r²SCAN with HSE06 band edges predicts that an aluminum dopant on a magnesium site (AlMg) in Mg₂OSe (space group Pmmn) (Wyckoff 2b, (x, y, z) = (0.25, 0.75, 0.45)) (remark: further charges may be stable) has a number of unpaired electrons (q = +1) of 0.00 and a number of unpaired electrons (q = 0) of 1.
hybrid DFT (HSE06) gives ordered Sc₀.₅Al₀.₅N (space group Pmc2₁) a BTE-calculated a-axis lattice thermal conductivity κ_L at T = 300 K at the HSE06 level of 61.41 W m-1 K-1, a κ_ph,b (300 K, HSE06 BTE) of 40.23 W m-1 K-1, a BTE-predicted c-direction phonon thermal conductivity κ_ph at 300 K in HSE06 of 58.83 W m-1 K-1, a Λ_50 at 300 K (phonon BTE, HSE06) of 79.5 nm, an average lattice thermal conductivity without isotope scattering at 300 K from the Boltzmann transport equation using HSE06 of 53.53 W m-1 K-1 and a Γ_4ph/Γ_total of heat-carrying modes (300 K, BTE, HSE06) of 3.0 %.